At the r²SCAN+rVV10 level, monoclinic magnesium pyrovanadate in C2/m, no. 12 shows a unit cell volume (Z = 2) of 262.5 Å³.

At the r2SCAN level, orthorhombic H1 Ni1 Zr3 in Cmcm, no. 63 shows a unit cell volume of 324.2 Å³, a number of atoms in the cell of 20 and a volume per atom of 16.21 Å³.

According to SevenNet-l3i5 (machine-learned potential), tetragonal Al2 Mo1 Ti1 in P4/mmm, no. 123 has a unit cell volume of 61.87 Å³, a number of formula units Z of 1 and a volume per atom of 15.47 Å³.

According to r²SCAN+rVV10, hcp magnesium in P6_3/mmc, no. 194 has a unit cell volume of 44.64 Å³ and a number of atoms in the cell of 2.

According to r2SCAN, tetragonal Ba1 Hf2 N4 Sr1 in P4mm, no. 99 has a unit cell volume of 138.4 Å³ and a number of formula units Z of 1.

According to GFN1-xTB (tight binding), ZrS2 in I41/amd has a unit cell volume (Z = 4) of 287.7 Å³.

At the PET-OMat-S (machine-learned potential) level, AlInB10As12 in Cm shows a unit cell volume of 759.5 Å³ and a number of formula units Z of 2.

According to LDA, alpha-cesium chloride has a unit cell volume (2 atoms) of 62.28 Å³ and a volume per atom of 31.14 Å³.

According to PET-MAD-S 1.6 (machine-learned potential), C40 niobium disilicide has a unit cell volume (9 atoms) of 130.3 Å³.

At the HSE06 level, TaFeNiAl in F-43m shows a unit cell volume (16 atoms) of 211.2 Å³.

According to r2SCAN, tetragonal As1 Hg1 Na1 in P4/nmm, no. 129 has a unit cell volume of 143.6 Å³ and a number of formula units Z of 2.

According to PBEsol, tetragonal manganese distannide in I4/mcm, no. 140 has a unit cell volume of 224.7 Å³ and a number of formula units Z of 4.

According to r²SCAN+rVV10, monoclinic F1 H3 O1 in Cc, no. 9 has a unit cell volume of 175.2 Å³ and a number of atoms in the cell of 20.

According to r2SCAN, orthorhombic Al3 Cu2 Hf2 Pd1 Zr1 in Amm2, no. 38 has a unit cell volume (Z = 2) of 299.0 Å³ and a volume per atom of 16.61 Å³.

According to r2SCAN, monoclinic Al2 Ga5 In3 Sb10 in Pm, no. 6 has a unit cell volume (20 atoms) of 615.9 Å³ and a volume per atom of 30.79 Å³.

At the r2SCAN level, trigonal Cd4 Pb2 S1 Se5 in P3m1, no. 156 shows a unit cell volume of 374.9 Å³ and a number of atoms in the cell of 12.

According to r2SCAN, tetragonal Au1 Nb1 Rh1 in I4mm, no. 107 has a unit cell volume of 98.34 Å³ and a number of formula units Z of 2.

According to mBEEF, tetragonal Fe1 Rh1 Si2 in P4/mmm, no. 123 has a unit cell volume of 46.21 Å³ and a number of formula units Z of 1.

At the PET-OMAD-S (machine-learned potential) level, Ga3InN4 in P-43m shows a unit cell volume of 98.79 Å³ and a number of formula units Z of 1.

At the r2SCAN level, Ba2IrZn6 in P-3m1 shows a unit cell volume (9 atoms) of 206.0 Å³.

At the r2SCAN level, orthorhombic S2 Se2 Sn1 Zr1 in Imm2, no. 44 shows a unit cell volume of 614.6 Å³ and a number of atoms in the cell of 24.

According to rev-vdW-DF2, YSeI in Pmmn has a unit cell volume (Z = 2) of 208.5 Å³.

At the r2SCAN level, trigonal Au1 Li18 O36 Ta17 in P3m1, no. 156 shows a unit cell volume (Z = 1) of 692.6 Å³.

According to PET-MAD-S 1.6 (machine-learned potential), orthorhombic Cu1 Hf1 In1 Mg1 in Imm2, no. 44 has a unit cell volume (Z = 2) of 148.7 Å³.